Computed values

1. MgGa2GeN4 (space group Pmn21): the study of doping limits (r2SCAN+rVV10, against HSE06's band edges) p-type doping limit relative to the valence band maximum 1.59 eV, n-type dopability limit below the conduction-band minimum (CBM) 0.91 eV
2. ZnIn2GeN4 (space group P-4): the study of doping limits (r2SCAN, against HSE06's band edges) p-type doping limit relative to the valence band maximum 1.30 eV, n-type dopability limit below the conduction-band minimum (CBM) -1.58 eV
3. CsGaSe2-mC64 (space group C2/c): the study of doping limits (r2SCAN+rVV10, against HSE06's band edges) p-type doping limit relative to the valence band maximum -0.33 eV, n-type dopability limit below the conduction-band minimum (CBM) 0.04 eV
4. Cu2GeTeS2 (space group Cc): the study of doping limits (r2SCAN, against HSE06's band edges) p-type doping limit relative to the valence band maximum -0.39 eV, n-type dopability limit below the conduction-band minimum (CBM) -0.018 eV
5. Ba2SnO3 (space group P21/c): the study of doping limits (r2SCAN, against HSE06's band edges) p-type doping limit relative to the valence band maximum 0.62 eV
6. CuAlSnS4 (space group P4122): the study of doping limits (r2SCAN+rVV10, against HSE06's band edges) p-type doping limit relative to the valence band maximum 0.42 eV, n-type dopability limit below the conduction-band minimum (CBM) 0.17 eV
7. NaNbTe2 (space group P63/mmc): the study of doping limits (r2SCAN+rVV10, against HSE06's band edges) p-type doping limit relative to the valence band maximum -1.13 eV, n-type dopability limit below the conduction-band minimum (CBM) 0.89 eV
8. K2SrSnTe4 (space group P21212): the study of doping limits (r2SCAN+rVV10, against HSE06's band edges) p-type doping limit relative to the valence band maximum 0.34 eV, n-type dopability limit below the conduction-band minimum (CBM) 0.65 eV